{"compound": "Co4Pt3", "space_group": "I4/mmm, no. 139", "method": "PBEsol+DMFT", "electronic heat capacity coefficient [mJ/(mol K²)]": 165.13}
{"compound": "Ag4SbS4", "space_group": "Cmcm", "method": "r²SCAN", "energy above the convex hull [meV/atom]": 102, "cohesive energy Ec [eV/atom]": 2.96, "Fermi-level density of states [per eV per atom]": 0.17, "Sommerfeld parameter γ from the bare DOS at EF [mJ/(mol K²)]": 3.60, "ρ [g/cm3]": 5.46, "formation energy per atom including spin-orbit coupling [eV/atom]": -0.086}